Computed values

When rubidium potassium iron sulfide (RbKFe2S4) (space group P-4m2) is calculated with r²SCAN, the magnetic moment is 0.00 μB/formula unit.

When the Co-Ga compound Co5Ga (space group C2/m) is calculated with r²SCAN, the net magnetic moment is 8.65 μB/formula unit.

We ran r²SCAN on the Mo-Co-Rh-Ga compound MoCo5RhGa (space group Pmmm) (remark: doubtful; another spin order may be lower) and found that its total spin moment per formula unit is 5.52 μB.

When barium scandium gallium oxide (Ba3ScGa2O8) (space group C2/m) is calculated with r²SCAN, the magnetic moment is 1.00 μB per formula unit.

We ran r²SCAN+rVV10 on francium gadolinium silver chloride (Fr2GdAgCl6) (space group Fm-3m) and found that its total magnetic moment per formula unit is 7.0 μB.

We ran r²SCAN on lithium nickel fluoride (Li2NiF4) (space group Imma) (remark: other calculations of this phase find no net moment) and found that its net magnetic moment is 2.00 μB per formula unit.

When thallium bromide (TlBr) (space group R-3) is calculated with r²SCAN+rVV10, the total magnetic moment is 0.00 μB per formula unit.

When Ni2VRe2AsO14 (space group P-31c) is calculated with r²SCAN+U+rVV10, the total magnetic moment per formula unit is 0.00 μB.

When the Mn-Co compound Mn3Co7 (space group P4/mmm) is calculated with PBEsol (remark: not the ground state; doubtful), the total spin moment is 4.24 μB/formula unit.

We ran HSE06 on the Mn-Ni-Co compound MnNi3Co (space group I4mm) (remark: another spin order may be lower) and found that its total spin moment is 8.24 μB/formula unit.

We ran r²SCAN+rVV10 on Ba4MnP4 (space group P42/nmc) and found that its magnetic moment per formula unit is 3.00 μB.

When U2ScTiSi2 (space group P4/nmm) is calculated with r²SCAN (remark: the magnetic order is undecided), the magnetic moment is 1.69 μB per formula unit.

When magnesium tin bromide (MgSnBr4) (space group C2/m) is calculated with r²SCAN+rVV10, the magnetic moment is 0.00 μB/formula unit.

We ran PBE on KTiPCl (space group R3m) (remark: another spin order may be lower) and found that its net moment per formula unit is 0.99 μB.

When the Hf-Zn-Ga compound HfZnGa (space group P-6m2) is calculated with PBEsol, the net magnetic moment is 0.00 μB per formula unit.

When barium manganese arsenide (BaMnAs) (space group P4/nmm) is calculated with HSE06 (remark: doubtful: it relaxed to a cell whose proportions differ from the given one's by over 8%; other calculations of this phase find no net moment), the total spin moment per formula unit is 4.03 μB.

We ran r²SCAN+U on Fe3O5 (space group Cmcm) and found that its magnetic moment is 0.00 μB per formula unit.

We ran r²SCAN on barium strontium copper selenide (Ba3SrCu2Se4) (space group P21) and found that its total magnetic moment is 0.00 μB per formula unit.

We ran r²SCAN on MoSi2-type Au2Al (space group I4/mmm) and found that its total magnetic moment is 0.00 μB/formula unit.

We ran PBE on manganese cobalt gallium nitride (Mn3Co3Ga2N2) (space group Pmmm) (remark: another spin order may be lower) and found that its magnetic moment is 1.93 μB per formula unit.

When the Nb-Mo-Co compound NbMoCo10 (space group R-3) is calculated with r²SCAN-L (remark: another spin order may be lower), the magnetic moment is 11.34 μB/formula unit.

We ran r²SCAN on tantalum molybdenum oxide (Ta2MoO8) (space group Cm) and found that its total magnetic moment is 0.00 μB/formula unit.

When Dy2Mo3Si4 (space group P21/c) is calculated with r²SCAN (remark: 4f moments left out), the total magnetic moment per formula unit is 0.00 μB.

When aluminum vanadium telluride (AlV4Te8) (space group F-43m) is calculated with r²SCAN+rVV10, the total magnetic moment per formula unit is 7.00 μB.

We ran r²SCAN on lanthanum yttrium sulfide (LaYS3) (space group Pnma) and found that its magnetic moment per formula unit is 0.00 μB.

We ran r²SCAN-L on the Re-Fe-Pt-Ni compound Re4Fe2PtNi3 (space group P4mm) (remark: another spin order may be lower) and found that its magnetic moment per formula unit is 4.55 μB.

When titanium molybdenum carbide (TiMoC2) (space group P63/mmc) is calculated with r²SCAN, the magnetic moment is 0.00 μB/formula unit.

When KCrP2S7 (space group C2) is calculated with r²SCAN (remark: other calculations of this phase find no net moment), the magnetic moment per formula unit is 3.00 μB.

When manganese cobalt antimonide (MnCoSb4) (space group P2/m) is calculated with PBEsol (remark: another spin order may be lower), the total spin moment is 2.10 μB per formula unit.

We ran r²SCAN on the Ir-In-Sn compound IrInSn (space group Fddd) and found that its total magnetic moment per formula unit is 0.00 μB.

We ran HSE06 on barium copper gold oxide (Ba2CuAuO4) (space group P4/mmm) and found that its M_tot is 0.00 μB per formula unit.

When the Ni-Au-Cu-Ag compound Ni4Au2CuAg2 (space group C2/m) is calculated with HSE06 (remark: another spin order may be lower), the total magnetic moment per formula unit is 3.85 μB.